Simulation summary

BaMnP₂O₇ in P-1 by r²SCAN, with a whole hole => X-ray absorption cross section at the first maximum of the oxygen K edge in the full-core-hole approximation 1.601 Mb, position of the first O K-edge XANES peak (full core hole) 536.7 eV, energy of the first inflection in the oxygen K-edge XANES in the full core-hole (FCH) approximation 535.1 eV, photon energy of the most intense O 1s NEXAFS resonance with a full core hole 536.7 eV